Calculated properties

According to DFT (r2SCAN), a neutral Tl vacancy in TlAgMgCdSe4 (Pc) (Tl-rich) has an E_f of 3.22 eV.
According to vdW-DF3-opt1, a neutral magnesium antisite on the zinc site (15-fold site) in MgCu₆Zn₆ (P6/mmm) (39-atom cell, chemical potentials of the pure elements) (remark: doubtful: it includes the strain energy of another functional's geometry) has an E_f of -0.27 eV.
According to DFT (r2SCAN), a neutral vacancy on the copper sublattice in Cu₂ZnGeTe₃S (Cm) (at the Cu-rich extreme) has an E_f of 0.36 eV.
According to r2SCAN+rVV10, a neutral vacancy on the arsenic sublattice in chalcopyrite-ordered InGaAs₂ (at the As-rich extreme) has an E_f of 2.95 eV.
According to DFT (r2SCAN), a neutral vacancy on the niobium sublattice in Nb₂CP MAX phase (at the Nb-rich extreme) has an E_f of 3.57 eV.
According to DFT (r2SCAN), a neutral indium antisite on the gold site in Ni₂AuIn (P4/mmm) (32-atom cell, chemical potentials of the pure elements) has an E_f of 0.13 eV.
At the r2SCAN+D3(BJ)-ATM level, a neutral vacancy on the germanium sublattice in Ba₂ZrGeO₆ (Fm3̄m) (40-atom cell, chemical potentials of the pure elements) shows an E_f of 11.99 eV.
At the DFT (r2SCAN) level, a neutral Ni vacancy in Ni20AlB14 (Fm-3m) (site 48h at 0 0.17 0.17, Ni-rich) shows an E_f of 1.18 eV.
At the DFT (r2SCAN) level, a neutral vacancy on the calcium sublattice in Ca₂SnGe₂ (P4/mbm) (at the Ca-rich extreme) shows an E_f of 3.16 eV.
According to DFT (r2SCAN), a neutral Fe vacancy in Fe5Ga (Cmmm) (site 2a at 0 0 0, Fe-rich) has an E_f of 0.96 eV.
At the r2SCAN+SOC level, a neutral Mo vacancy (site 1 of 2) in Cr3WMo2C6 (P3m1) (48-atom cell, from the pure elements) (remark: doubtful: it includes the strain energy of another functional's geometry) shows an E_f of 5.60 eV.
According to TM, a neutral Rb vacancy in Rb2NaP (P63/mmc) (32-atom cell, from the pure elements) (remark: doubtful: it includes the strain energy of another functional's geometry) has an E_f of 1.03 eV.
At the DFT-PBEsol level, a neutral Mn vacancy in TiMnFe4 (F-43m) (24-atom cell, from the pure elements) (remark: doubtful) shows an E_f of 2.80 eV.
At the r2SCAN+rVV10 level, a neutral vacancy on the francium sublattice in Fr₃Bi₂Cl₉ (P3̄m1) (1a position, fractional coordinates 0, 0, 0, francium-rich environment) shows an E_f of 5.39 eV.
At the MACE-MPA-0 (machine-learned potential) level, a neutral Ta vacancy in Sc2TaRh9 (P4/mmm) (48-atom cell, from the pure elements) shows an E_f of 4.59 eV.
According to DFT (r2SCAN), a neutral O vacancy in La3Ir3O11 (Pn-3) (site 8e at 0.14 0.14 0.14, O-rich) has an E_f of 2.79 eV.
According to r2SCAN+rVV10, a neutral vacancy on the silicon sublattice in InSiTe₃ (P3̄1m) (at the Si-rich extreme) has an E_f of 1.88 eV.
At the r2SCAN+rVV10 level, a neutral copper antisite on the manganese site in Mn₂Rh₉Cu (P4/mmm) (48-atom cell, chemical potentials of the pure elements) (remark: doubtful: it includes the strain energy of another functional's geometry) shows an E_f of 1.27 eV.
At the DFT (r2SCAN) level, a neutral vacancy on the aluminum sublattice in Ca₃Al₃SbSi₂O₁₄ (P321) (at the Al-rich extreme) shows an E_f of 13.30 eV.
At the r2SCAN+rVV10 level, a neutral As vacancy in gray As (R-3m) (As-rich) shows an E_f of 1.32 eV.
At the PET-OMat-S (machine-learned potential) level, a neutral magnesium antisite on the strontium site in Sr₃MgP (Pm3̄m) (40-atom cell, chemical potentials of the pure elements) shows an E_f of 1.07 eV.
At the MACE-MPA-0 (machine-learned potential) level, a neutral Ga-on-Fe antisite (site 2 of 2) in MnFe6Ga (P-6m2) (24-atom cell, from the pure elements) shows an E_f of -0.30 eV.
At the DFT (r2SCAN) level, a neutral vacancy on the copper sublattice in Cu₄O(PO₄)₂ (P1̄) (Wyckoff 2i, x = 0.39, y = 0.61, z = 0.76, copper-rich growth) shows an E_f of 3.03 eV.
At the r2SCAN+D3(BJ)+SOC level, a neutral antimony antisite on the selenium site (site 2 of 2) in La₄SnSbSe₂ (P2/m) (32-atom cell, chemical potentials of the pure elements) (remark: doubtful: it includes the strain energy of another functional's geometry) shows an E_f of 1.56 eV.
According to DFT (r2SCAN), a neutral O vacancy in BiTaO4 (Pnna) (O-rich) has an E_f of 4.39 eV.
At the rVV10 level, a neutral Se-on-Sb antisite (next to 1 S) in Sb6S2Se2Te5 (P-1) (30-atom cell, from the pure elements) shows an E_f of 1.04 eV.
According to DFT (r2SCAN), a neutral Sb vacancy (site 4 of 5) in In2Al6As3Sb5 (R3m) (48-atom cell, from the pure elements) (remark: doubtful: it includes the strain energy of another functional's geometry) has an E_f of 3.84 eV.
At the DFT (r2SCAN) level, a neutral rhodium antisite on the tin site (4-fold site) in SrRh₂Sn₂ (P4/nmm) (30-atom cell, chemical potentials of the pure elements) shows an E_f of 1.30 eV.
According to DFT (r2SCAN), a neutral H vacancy in a sheet of YHBrI (36-atom cell, from the pure elements) has an E_f of 1.08 eV.
According to DFT (r2SCAN), a neutral vacancy on the yttrium sublattice in LuY₄Co₄Al₃ (Pmc2₁) (at the Y-rich extreme) has an E_f of 0.79 eV.
According to MS-B86bl, a neutral vacancy on the tellurium sublattice (site 5 of 5) in Cd₂Zn₄SeTe₅ (P1) (24-atom cell, chemical potentials of the pure elements) (remark: doubtful: it includes the strain energy of another functional's geometry) has an E_f of 2.45 eV.
At the DFT-PBEsol level, a neutral P vacancy (site 4 of 8) in Ga7AlP8 (Cm) (32-atom cell, from the pure elements) shows an E_f of 2.34 eV.